PBEsol predicts that monoclinic TiCrNb₁₆ (space group C2/m) has a cell volume of 613.7 Å³, a number of formula units Z of 2 and a volume per atom of 17.05 Å³.